{"formula": "Mg2 Nd1 Ni1", "sg": "Cmcm, No. 63", "xc": "r2SCAN", "density [g/cm³]": 4.84, "energy above competing phases [meV/atom]": 0, "states at Fermi level [per eV per atom]": 0.60}
{"formula": "O5 Sc2 Ti1", "sg": "C2/m, No. 12", "xc": "r2SCAN", "density [g/cm³]": 3.73, "cohesive energy [eV/atom]": 6.97}
{"formula": "In2 S5 Sn1", "sg": "P-1, No. 2", "xc": "r2SCAN+rVV10", "density [g/cm³]": 4.56, "cohesive energy [eV/atom]": 3.68}
{"formula": "Sr3In2", "sg": "I4/mmm", "xc": "r2SCAN+rVV10", "density [g/cm³]": 4.41, "energy above competing phases [meV/atom]": 33, "cohesive energy [eV/atom]": 2.68, "states at Fermi level [per eV per atom]": 0.51}
{"formula": "La2 Os3 Ru1", "sg": "R-3m, No. 166", "xc": "r2SCAN", "density [g/cm³]": 13.68, "cohesive energy [eV/atom]": 6.49, "states at Fermi level [per eV per atom]": 1.069}
{"formula": "Ru1 Si3 W2", "sg": "P3, No. 143", "xc": "r2SCAN", "density [g/cm³]": 10.99, "energy above competing phases [meV/atom]": 66, "cohesive energy [eV/atom]": 6.35, "states at Fermi level [per eV per atom]": 0.41}
{"formula": "amorphous Hf88Ti12 oxide", "xc": "r2SCAN+rVV10", "remark": "a learned potential made the glass", "density [g/cm³]": 8.941, "Young's modulus [GPa]": 152.602, "mean coordination of the cations": 6.374, "mean bond length [Å]": 2.092, "formation energy [eV/atom]": -3.685}
{"formula": "SrCaO2", "sg": "P4/mmm", "xc": "r2SCAN", "density [g/cm³]": 4.253, "mean distance to the nearest neighbour [Å]": 2.497, "mean distance from Sr to its 6 nearest neighbours [Å]": 2.498, "mean distance from Ca to its 6 nearest neighbours [Å]": 2.498}
{"formula": "Ga1 Mo1 Sb1 Se5", "sg": "P21/c, No. 14", "xc": "r2SCAN+rVV10", "density [g/cm³]": 5.65, "energy above competing phases [meV/atom]": 34, "cohesive energy [eV/atom]": 3.72}
{"formula": "SnRu7O16", "sg": "Cmmm", "xc": "r2SCAN", "density [g/cm³]": 6.98, "energy above competing phases [meV/atom]": 23, "cohesive energy [eV/atom]": 5.12, "states at Fermi level [per eV per atom]": 0.35}
{"formula": "amorphous La69Hf18Si13 oxide", "xc": "r2SCAN+rVV10", "remark": "a learned potential made the glass", "density [g/cm³]": 6.44}
{"formula": "Cd3 Hf4 Mg5 O16", "sg": "Pm, No. 6", "xc": "r2SCAN+rVV10", "density [g/cm³]": 7.57, "energy above competing phases [meV/atom]": 125, "cohesive energy [eV/atom]": 5.94}
{"formula": "La1 O6 Te1 Y1", "sg": "P212121, No. 19", "xc": "r2SCAN", "density [g/cm³]": 5.83, "energy above competing phases [meV/atom]": -6, "cohesive energy [eV/atom]": 5.81}
{"formula": "Sr2PdGa4Ge3", "sg": "P-4m2", "xc": "r2SCAN", "density [g/cm³]": 6.11}
{"formula": "amorphous cobalt-hafnium-boron (79 at.% Co, 13 at.% Hf and 8 at.% B)", "xc": "r2SCAN", "remark": "a learned potential made the glass", "density [g/cm³]": 10.046, "formation energy [eV/atom]": -0.035}
{"formula": "La1 Si4 Y3", "sg": "Cm, No. 8", "case": "Cm chemical order, 39% hetero-pairs", "xc": "r2SCAN", "density [g/cm³]": 4.710, "mean distance to the nearest neighbour [Å]": 2.734, "lattice constant a [Å]": 8.765, "lattice constant b [Å]": 12.85, "lattice constant c [Å]": 6.841, "β of the conventional cell [°]": 108.5}
{"formula": "Nb2 O3 Y1", "sg": "P-1, No. 2", "xc": "r2SCAN", "density [g/cm³]": 6.50, "cohesive energy [eV/atom]": 6.96, "states at Fermi level [per eV per atom]": 0.216}
{"formula": "LiO2", "sg": "P4/mbm", "xc": "r2SCAN", "density [g/cm³]": 2.64, "energy above competing phases [meV/atom]": 98, "cohesive energy [eV/atom]": 3.35, "states at Fermi level [per eV per atom]": 0.35}
{"formula": "C7H9NO2Se", "sg": "P1, No. 1", "xc": "r2SCAN+D3(BJ)", "density [g/cm³]": 1.859, "mean distance to the nearest neighbour [Å]": 1.187, "lattice constant a [Å]": 5.084, "lattice constant b [Å]": 8.276, "lattice constant c [Å]": 9.849, "mean distance from the Se site to its 4 nearest neighbours [Å]": 1.737}
{"formula": "melt-quenched amorphous silicon-arsenic-tellurium-selenium (23 at.% Si, 11 at.% As, 8 at.% Te and 58 at.% Se)", "xc": "r2SCAN+rVV10", "remark": "a learned potential made the glass", "density [g/cm³]": 3.67}
{"formula": "As2 S4 Sn3 Te2", "sg": "R-3m, No. 166", "xc": "r2SCAN+rVV10", "density [g/cm³]": 5.42, "energy above competing phases [meV/atom]": 87, "cohesive energy [eV/atom]": 3.33}
{"formula": "Ca1 O2 Zr2", "sg": "R-3m, No. 166", "xc": "r2SCAN", "density [g/cm³]": 5.62, "energy above competing phases [meV/atom]": 69, "cohesive energy [eV/atom]": 6.24, "states at Fermi level [per eV per atom]": 0.21}
{"formula": "Mg4 Ni1 Pt2 Rh1 Sb4", "sg": "I222, No. 23", "xc": "PBEsol", "density [g/cm³]": 8.072, "mean distance to the nearest neighbour [Å]": 2.671, "lattice constant a [Å]": 6.102, "lattice constant b [Å]": 6.188, "lattice constant c [Å]": 12.38, "mean distance from the Pt site to its 12 nearest neighbours [Å]": 2.861}
{"formula": "Mg1 Mo3 O14 Sr6", "sg": "P1, No. 1", "xc": "r2SCAN+U", "density [g/cm³]": 5.44}
{"formula": "C9H7Sb3", "sg": "P-1, No. 2", "xc": "r2SCAN+D3(BJ)", "density [g/cm³]": 3.343, "mean distance to the nearest neighbour [Å]": 1.317, "lattice constant a [Å]": 3.489, "lattice constant b [Å]": 9.417, "lattice constant c [Å]": 14.77, "mean distance from the Sb site to its first shell of neighbours [Å]": 2.173}
{"formula": "Al1 Nb6 Ta1", "sg": "Pm-3, No. 200", "xc": "r2SCAN", "density [g/cm³]": 8.88, "energy above competing phases [meV/atom]": -2, "cohesive energy [eV/atom]": 6.38, "states at Fermi level [per eV per atom]": 0.86}
{"formula": "melt-quenched amorphous Hf31.1Al8.8O30.1N30.1", "xc": "r2SCAN+rVV10", "remark": "a learned potential made the glass", "density [g/cm³]": 8.978, "Young's modulus [GPa]": 163, "mean coordination of the cations": 5.56, "mean bond length [Å]": 2.092, "formation energy [eV/atom]": -2.59}
{"formula": "Ho5 S7", "sg": "C2/m, No. 12", "xc": "PBEsol", "density [g/cm³]": 6.70, "energy above competing phases [meV/atom]": 16, "states at Fermi level [per eV per atom]": 0.12}
{"formula": "Gd1 Ge38 Na1 Se32 Te8", "sg": "P1, No. 1", "xc": "r2SCAN", "density [g/cm³]": 5.26, "energy above competing phases [meV/atom]": 82, "cohesive energy [eV/atom]": 3.35}
{"formula": "Hg1 O1", "sg": "Pmmn, No. 59", "xc": "PBEsol", "density [g/cm³]": 10.21, "mean distance to the nearest neighbour [Å]": 2.033, "lattice constant a [Å]": 4.122, "lattice constant b [Å]": 11.33, "lattice constant c [Å]": 4.525, "mean distance from the O site to its 4 nearest neighbours [Å]": 2.300, "observed": "Hg1 O1 (Pnma): density 11.14 g/cm³ (298 K)"}
{"formula": "Bi1 Sc2 Te3", "sg": "P-3m1, No. 164", "xc": "r2SCAN+D4", "density [g/cm³]": 6.00, "energy above competing phases [meV/atom]": 59, "states at Fermi level [per eV per atom]": 0.16}
{"formula": "amorphous Si66Ba34 oxide", "xc": "r2SCAN+rVV10", "remark": "a learned potential made the glass", "density [g/cm³]": 3.67}